DFT results

compound  symmetry  theory  occupied Se 4p band center relative to the Fermi level [eV]
TaNb2WSe8  Imm2  r²SCAN+rVV10  -3.09